First-principles data

## HPbSeCl [C2/m]
r²SCAN+rVV10 results
cell volume: 388.6 Å³
number of formula units Z: 4

## Hf$_6$CoAl$_2$ [P-62m]
r2SCAN results
cell volume (9 atoms): 174.4 Å³

## CaGa$_2$SnO$_6$ [R-3]
SevenNet-0 (machine-learned potential) results
cell volume (hexagonal axes, Z = 3): 402.1 Å³

## NaCaTiTaO6 [P21]
r2SCAN results
cell volume: 229.4 Å³
number of atoms in the cell: 20
volume per atom: 11.47 Å³

## SbPO$_2$F$_4$ [C2]
r²SCAN+D4 results
cell volume (Z = 2): 239.8 Å³

## TiTa$_2$Cr [P4/mmm]
PBEsol results
cell volume (4 atoms): 62.73 Å³
volume per atom: 15.68 Å³

## MgCdSi$_2$As$_4$ [I-4]
r²SCAN+rVV10 results
cell volume (16 atoms): 374.6 Å³

## HfPt$_6$Ga [P4/mmm]
rev-vdW-DF2 results
cell volume (Z = 1): 125.4 Å³
volume per atom: 15.67 Å³

## Sn$_5$C$_4$Si [Cm]
r2SCAN results
cell volume: 360.0 Å³
number of atoms in the cell: 20
volume per atom: 18.00 Å³

## Nd2BiO2 [I4/mmm]
CHGNet 0.3.0 (machine-learned potential) results
cell volume (10 atoms): 225.4 Å³

## LiBaPdH3 [P63/mmc]
MACE-MPA-0 (machine-learned potential) results
cell volume: 177.3 Å³
number of formula units Z: 2

## ScZrZn$_2$ [Cmcm]
PBEsol results
cell volume (Z = 4): 286.0 Å³

## ZrCu$_2$Si$_2$ [Fmmm]
TM results
cell volume: 280.4 Å³
number of formula units Z: 4
volume per atom: 14.02 Å³

## SrCa$_3$Ni$_4$C$_4$ [I-42m]
PBEsol results
cell volume: 381.3 Å³
number of formula units Z: 2

## CsPd$_6$S$_2$ [P-3]
r2SCAN results
cell volume (Z = 1): 197.7 Å³
volume per atom: 21.97 Å³

## AcI3 [P63/m]
PBEsol results
cell volume: 324.3 Å³
number of formula units Z: 2